DFT results

| formula | symmetry | functional | result |
|---|---|---|---|
| orthorhombic Ge₂ZrO₆ | #71 | PBEsol | unit cell volume 178.3 Å³; number of formula units Z 2 |
| B2 iron monoaluminide | - | r²SCAN | cell volume V 23.12 Å³; number of atoms in the cell 2; volume per atom 11.56 Å³ |
| trigonal bismuth sulfoiodide | #156 | HSE06+D3 | unit-cell volume 92.13 Å³; number of atoms in the cell 3; volume per atom 30.71 Å³ |
| rhombohedral In₄CuPd₂ | #166 | PBEsol | unit-cell volume (hexagonal axes, Z = 3) 425.5 Å³ |
| tetragonal Al₂RhIr₂MnZr₂ | #115 | HSE06 | volume of the conventional unit cell 121.2 Å³; number of formula units Z 1 |
| triclinic Ga₃FeLa₄O₁₂ | #2 | r²SCAN | cell volume (20 atoms) 238.6 Å³; volume per atom 11.93 Å³ |
| rhombohedral sodium hydrogen selenide | #166 | HSE06 | unit-cell volume (hexagonal axes) 353.5 Å³; number of atoms in the cell 18 |
| BSb | F-43m | r²SCAN | unit-cell volume (Z = 4) 144.6 Å³ |
| monoclinic TbHO₂ | - | r²SCAN | cell volume V (8 atoms) 90.40 Å³ |
| Fe8Co6MnNi | Fmmm | PBEsol | unit cell volume 704.9 Å³; number of formula units Z 4 |
| trigonal RhRu₂ | #164 | PBEsol | conventional cell volume 80.33 Å³; number of formula units Z 2 |
| tetragonal Ga₂FeGe | #136 | r²SCAN | unit cell volume 252.8 Å³; number of atoms in the cell 16; volume per atom 15.80 Å³ |
| rhombohedral boron monosulfide | - | HSE06+D3 | unit-cell volume (hexagonal axes) 157.7 Å³; number of formula units Z 6 |
| CdSnO3 | R32 | PBE | unit cell volume (hexagonal axes, Z = 6) 408.7 Å³ |
| hexagonal Zr₃Mg | #194 | HSE06 | unit cell volume 180.0 Å³; number of formula units Z 2; volume per atom 22.51 Å³ |
| As2O3 | Pc | r²SCAN+D4 | cell volume V 175.1 Å³; number of atoms in the cell 10 |